Calculated properties

According to PBEsol+DMFT, orthorhombic intermetallic Ti6CrCo5 (Cmmm, no. 65) has an electronic heat capacity coefficient γ of 44.48 mJ/(mol K²).